Computed values

Formula	Space group	System	observed	Method	Remark	Result
LaZrNi2P2	P-3m1	-	-	r²SCAN	-	volume-normalised absorption cross-section of a small spherical particle in water over 400–700 nm 14 μm²/μm³; volume-normalised absorption cross-section of a small spherical particle in water over 700–1350 nm 7.5 μm²/μm³
C$_3$GeSi$_3$Sn$_5$	#8	-1% equibiaxial strain in (010)	-	PBEsol+D3(BJ)	-	density of states within about 0.4 eV of the Fermi energy 0.117 states/eV per atom
As$_4$Ni$_3$PdTi$_2$Zr	#6	-	-	r²SCAN	-	atomic volume 15.6 Å³ per atom
InLiO$_4$Si	#62	-	-	r²SCAN	-	r2SCAN-BTE phonon thermal conductivity at 300 K, maximised over all directions 4.43 W/m·K
CoCrO$_6$Te	#163	-	-	r²SCAN+U	has imaginary modes; may be too low, without LO-TO splitting	maximum phonon wavenumber 679 cm⁻¹
Ag$_2$O$_3$	#43	-	density 7.084 g/cm³	r²SCAN	-	formation energy relative to the convex hull 86 meV atom⁻¹; crystal binding energy relative to isolated atoms 2.90 eV/atom; mass per unit volume 7.00 g/cm^3
MgZn2SeTe2	P3m1	-	-	TASK	-	m$_h$* (harmonic average over directions) 0.386 mₑ
O$_{12}$Pu$_3$Rb$_2$Ti	#166	-	-	r²SCAN	-	formation energy relative to the convex hull 114 meV atom⁻¹; crystal binding energy relative to isolated atoms 5.42 eV/atom; mass per unit volume 6.21 g/cm^3; energy of formation including the spin-orbit interaction -2.725 eV/atom
RbCrTeO6	P312	at 5 GPa	-	MACE-MPA-0+D3(BJ) (machine-learned potential)	-	atomic volume 14.9 Å³ per atom
C$_6$H$_2$N$_3$Cl$_3$	#4	-	-	r²SCAN+rVV10	-	electron density-of-states effective mass 8.8 mₑ; N$_C$ (300 K) 6.5e+20 cm⁻³; splitting between the lowest and second-lowest conduction bands 0.00 eV; hole effective mass m$_h$* 5.3 mₑ; hole density-of-states effective mass 4.9 mₑ; 300 K effective density of valence-band states N$_V$ 2.7e+20 cm⁻³
LiPaRbTe$_4$	#11	-	-	r²SCAN+rVV10	-	normalized first moment of the occupied Te 5s projected density of states about E$_F$ -10.98 eV; electron occupation of the 5p subshell per tellurium atom 4.4; normalized first moment of the occupied Te 5p projected density of states about E$_F$ -2.55 eV
CoMn$_2$Te$_4$	#12	-	-	r²SCAN	-	Bader volume averaged over Co sites 13.0 Å³; Bader volume averaged over Mn sites 12.9 Å³; Bader volume averaged over Te sites 31.6 Å³